Simulation summary

Q: What does r2SCAN give for Y8CoZn2 (C2/m)?
A: The E_above_hull is 36 meV atom⁻¹, the cohesive energy per atom is 3.83 eV per atom, the DOS(E_F) is 0.51 per eV per atom, the unrenormalized Sommerfeld coefficient γ_0 is 13.3 mJ/(mol K²) and the density ρ is 5.10 g/cc.

Q: What does r2SCAN give for Mg2 Pd1 Zn2 (C2/c, no. 15)?
A: The E_above_hull is 89 meV atom⁻¹, the cohesive energy per atom is 2.44 eV per atom, the DOS(E_F) is 0.31 per eV per atom, the unrenormalized Sommerfeld coefficient γ_0 is 3.70 mJ/(mol K²) and the density ρ is 5.74 g/cc.

Q: What does r2SCAN give for La2Ag2In (Cmmm)?
A: The E_above_hull is 0.0 meV atom⁻¹, the cohesive energy per atom is 3.65 eV per atom, the DOS(E_F) is 0.77 per eV per atom, the unrenormalized Sommerfeld coefficient γ_0 is 9.05 mJ/(mol K²) and the density ρ is 7.56 g/cc.

Q: What does r2SCAN give for Al1 Ir1 U1 (P-62m, no. 189)?
A: The E_above_hull is 0.0 meV atom⁻¹, the cohesive energy per atom is 6.20 eV per atom, the DOS(E_F) is 0.60 per eV per atom, the unrenormalized Sommerfeld coefficient γ_0 is 4.23 mJ/(mol K²), the density ρ is 13.34 g/cc and the DFT+SOC formation energy is -0.846 eV per atom.

Task: estimate the r2SCAN result for Ba2 Si1 Zn1 (Amm2, no. 38).
Answer: E_above_hull 59 meV atom⁻¹, cohesive energy per atom 2.90 eV per atom, DOS(E_F) 0.30 per eV per atom, unrenormalized Sommerfeld coefficient γ_0 2.80 mJ/(mol K²) and density ρ 4.51 g/cc

Q: What does r2SCAN give for ScPd9Au2 (P4/mmm)?
A: The E_above_hull is 13 meV atom⁻¹, the cohesive energy per atom is 4.32 eV per atom, the DOS(E_F) is 0.91 per eV per atom, the unrenormalized Sommerfeld coefficient γ_0 is 25.7 mJ/(mol K²), the density ρ is 12.4 g/cc and the DFT+SOC formation energy is -0.342 eV per atom.

Q: What does r2SCAN give for Cu1 Pd5 (Cmmm, no. 65)?
A: The E_above_hull is 0.0 meV atom⁻¹, the cohesive energy per atom is 4.11 eV per atom, the DOS(E_F) is 1.26 per eV per atom, the unrenormalized Sommerfeld coefficient γ_0 is 17.88 mJ/(mol K²) and the density ρ is 11.44 g/cc.

Task: estimate the r2SCAN result for Th6C3N2H (C2/m, no. 12).
Answer: E_above_hull 11 meV atom⁻¹, cohesive energy per atom 6.76 eV per atom, DOS(E_F) 0.42 per eV per atom, unrenormalized Sommerfeld coefficient γ_0 11.8 mJ/(mol K²), density ρ 11.05 g/cc and DFT+SOC formation energy -0.898 eV per atom

Q: What does r2SCAN+rVV10 give for InSnBi2 (Fm-3m)?
A: The E_above_hull is 164 meV atom⁻¹, the cohesive energy per atom is 2.66 eV per atom, the DOS(E_F) is 0.63 per eV per atom, the unrenormalized Sommerfeld coefficient γ_0 is 5.96 mJ/(mol K²), the density ρ is 9.43 g/cc and the DFT+SOC formation energy is 0.141 eV per atom.

Q: What does r2SCAN give for Ca2 Pd1 Zn16 (R3m, no. 160)?
A: The E_above_hull is 9 meV atom⁻¹, the cohesive energy per atom is 1.94 eV per atom, the DOS(E_F) is 0.30 per eV per atom, the unrenormalized Sommerfeld coefficient γ_0 is 13.5 mJ/(mol K²) and the density ρ is 6.83 g/cc.

Q: What does r2SCAN give for Ta2NiRh (P4mm)?
A: The E_above_hull is 31 meV atom⁻¹, the cohesive energy per atom is 6.88 eV per atom, the DOS(E_F) is 0.47 per eV per atom, the unrenormalized Sommerfeld coefficient γ_0 is 4.44 mJ/(mol K²), the density ρ is 14.41 g/cc and the DFT+SOC formation energy is -0.386 eV per atom.

Q: What does r2SCAN give for La5 Rh4 (Pnma, no. 62)?
A: The E_above_hull is 27 meV atom⁻¹, the cohesive energy per atom is 5.33 eV per atom, the DOS(E_F) is 0.58 per eV per atom, the unrenormalized Sommerfeld coefficient γ_0 is 12.24 mJ/(mol K²) and the density ρ is 8.21 g/cc.
Experiment gives La5 Rh4 (phase not stated) a Sommerfeld coefficient of 18.81 mJ/(mol K²).

Q: What does r2SCAN give for Ba1 Cu2 Zn3 (Cmcm, no. 63)?
A: The E_above_hull is 0.0 meV atom⁻¹, the cohesive energy per atom is 2.56 eV per atom, the DOS(E_F) is 0.48 per eV per atom, the unrenormalized Sommerfeld coefficient γ_0 is 6.72 mJ/(mol K²) and the density ρ is 6.89 g/cc.

Task: estimate the r2SCAN result for Au7 Sn1 (C2/m, no. 12).
Answer: E_above_hull 40 meV atom⁻¹, cohesive energy per atom 3.39 eV per atom, DOS(E_F) 0.30 per eV per atom, unrenormalized Sommerfeld coefficient γ_0 5.68 mJ/(mol K²), density ρ 17.06 g/cc and DFT+SOC formation energy 0.013 eV per atom

Task: estimate the r2SCAN result for LaGaGe (P3m1).
Answer: E_above_hull 0.0 meV atom⁻¹, cohesive energy per atom 4.41 eV per atom, DOS(E_F) 0.17 per eV per atom, unrenormalized Sommerfeld coefficient γ_0 1.17 mJ/(mol K²) and density ρ 6.56 g/cc

Q: What does r2SCAN give for SrAu5Zn (I-4m2)?
A: The E_above_hull is 16 meV atom⁻¹, the cohesive energy per atom is 3.36 eV per atom, the DOS(E_F) is 0.32 per eV per atom, the unrenormalized Sommerfeld coefficient γ_0 is 5.32 mJ/(mol K²), the density ρ is 13.74 g/cc and the DFT+SOC formation energy is -0.451 eV per atom.

Q: What does r2SCAN give for As1 Sc4 Se4 (I4/m, no. 87)?
A: The E_above_hull is 78 meV atom⁻¹, the cohesive energy per atom is 5.04 eV per atom, the DOS(E_F) is 0.30 per eV per atom, the unrenormalized Sommerfeld coefficient γ_0 is 6.48 mJ/(mol K²) and the density ρ is 4.69 g/cc.

Task: estimate the r2SCAN result for BaAg2Au3 (Cmcm).
Answer: E_above_hull 39 meV atom⁻¹, cohesive energy per atom 3.41 eV per atom, DOS(E_F) 0.34 per eV per atom, unrenormalized Sommerfeld coefficient γ_0 4.74 mJ/(mol K²), density ρ 11.01 g/cc and DFT+SOC formation energy -0.393 eV per atom

Task: estimate the r2SCAN result for Ir2 Ni3 Pt2 (C2/m, no. 12).
Answer: E_above_hull 83 meV atom⁻¹, cohesive energy per atom 5.65 eV per atom, DOS(E_F) 1.13 per eV per atom, unrenormalized Sommerfeld coefficient γ_0 18.62 mJ/(mol K²), density ρ 17.09 g/cc and DFT+SOC formation energy -0.001 eV per atom

Task: estimate the r2SCAN+rVV10 result for Ba12 P1 Pt5 (C2/m, no. 12).
Answer: E_above_hull 33 meV atom⁻¹, cohesive energy per atom 4.08 eV per atom, DOS(E_F) 0.64 per eV per atom, unrenormalized Sommerfeld coefficient γ_0 27.2 mJ/(mol K²), density ρ 5.39 g/cc and DFT+SOC formation energy -0.661 eV per atom

Task: estimate the r2SCAN result for Mg2 Pt9 Sc1 (P4/mmm, no. 123).
Answer: E_above_hull 1 meV atom⁻¹, cohesive energy per atom 5.67 eV per atom, DOS(E_F) 0.81 per eV per atom, unrenormalized Sommerfeld coefficient γ_0 22.8 mJ/(mol K²), density ρ 16.68 g/cc and DFT+SOC formation energy -0.759 eV per atom

Task: estimate the r2SCAN result for Pd6CuGa (P4/mmm).
Answer: E_above_hull 49 meV atom⁻¹, cohesive energy per atom 4.17 eV per atom, DOS(E_F) 0.95 per eV per atom, unrenormalized Sommerfeld coefficient γ_0 17.92 mJ/(mol K²) and density ρ 11.13 g/cc

Q: What does r2SCAN+rVV10 give for Sr3Ag2Sb3 (Cmcm)?
A: The E_above_hull is 95 meV atom⁻¹, the cohesive energy per atom is 3.42 eV per atom, the DOS(E_F) is 0.28 per eV per atom, the unrenormalized Sommerfeld coefficient γ_0 is 5.20 mJ/(mol K²), the density ρ is 6.04 g/cc and the DFT+SOC formation energy is -0.849 eV per atom.

Q: What does r2SCAN give for Ga1 La2 Pd3 Sn4 (P-4m2, no. 115)?
A: The E_above_hull is 26 meV atom⁻¹, the cohesive energy per atom is 4.39 eV per atom, the DOS(E_F) is 0.38 per eV per atom, the unrenormalized Sommerfeld coefficient γ_0 is 8.9 mJ/(mol K²), the density ρ is 8.26 g/cc and the DFT+SOC formation energy is -0.786 eV per atom.

Task: estimate the r2SCAN result for Sr2TaNbO6 (Fm-3m).
Answer: E_above_hull 47 meV atom⁻¹, cohesive energy per atom 6.62 eV per atom, DOS(E_F) 0.24 per eV per atom, unrenormalized Sommerfeld coefficient γ_0 5.6 mJ/(mol K²), density ρ 6.88 g/cc and DFT+SOC formation energy -3.114 eV per atom

Task: estimate the r2SCAN result for Ti2CuIn (P4/mmm).
Answer: E_above_hull 50 meV atom⁻¹, cohesive energy per atom 4.09 eV per atom, DOS(E_F) 0.60 per eV per atom, unrenormalized Sommerfeld coefficient γ_0 5.64 mJ/(mol K²) and density ρ 6.80 g/cc

Q: What does r2SCAN give for Hg1 Tl1 Y1 (P-3m1, no. 164)?
A: The E_above_hull is 14 meV atom⁻¹, the cohesive energy per atom is 2.65 eV per atom, the DOS(E_F) is 0.17 per eV per atom, the unrenormalized Sommerfeld coefficient γ_0 is 1.23 mJ/(mol K²), the density ρ is 10.61 g/cc and the DFT+SOC formation energy is -0.502 eV per atom.

Q: What does r2SCAN give for Co9 Mn1 Ta2 (P4/mmm, no. 123)?
A: The E_above_hull is 110 meV atom⁻¹, the cohesive energy per atom is 5.16 eV per atom, the DOS(E_F) is 0.71 per eV per atom, the unrenormalized Sommerfeld coefficient γ_0 is 20.2 mJ/(mol K²), the density ρ is 11.04 g/cc and the DFT+SOC formation energy is -0.023 eV per atom.

Q: What does r2SCAN give for Mo12 Pt1 Si3 (Pmmm, no. 47)?
A: The E_above_hull is 11 meV atom⁻¹, the cohesive energy per atom is 5.73 eV per atom, the DOS(E_F) is 0.45 per eV per atom, the unrenormalized Sommerfeld coefficient γ_0 is 16.8 mJ/(mol K²), the density ρ is 10.02 g/cc and the DFT+SOC formation energy is -0.279 eV per atom.

Q: What does r2SCAN give for Ga1 Hf1 Ta1 (Ima2, no. 46)?
A: The E_above_hull is 49 meV atom⁻¹, the cohesive energy per atom is 6.12 eV per atom, the DOS(E_F) is 0.35 per eV per atom, the unrenormalized Sommerfeld coefficient γ_0 is 2.46 mJ/(mol K²), the density ρ is 13.21 g/cc and the DFT+SOC formation energy is -0.405 eV per atom.

Q: What does r2SCAN give for Al3 Nb12 Pd1 (Pmmm, no. 47)?
A: The E_above_hull is 30 meV atom⁻¹, the cohesive energy per atom is 5.98 eV per atom, the DOS(E_F) is 1.21 per eV per atom, the unrenormalized Sommerfeld coefficient γ_0 is 45.6 mJ/(mol K²) and the density ρ is 7.78 g/cc.

Q: What does r2SCAN give for La11Cu4Al9 (Cmmm)?
A: The E_above_hull is 48 meV atom⁻¹, the cohesive energy per atom is 4.15 eV per atom, the DOS(E_F) is 0.60 per eV per atom, the unrenormalized Sommerfeld coefficient γ_0 is 33.6 mJ/(mol K²) and the density ρ is 5.52 g/cc.